| formula | symmetry | theory | calculated single-spin-channel band gap [eV] |
|---|---|---|---|
| Sr3TiRuO7 | I4mm | hybrid DFT (HSE06) | 1.69 |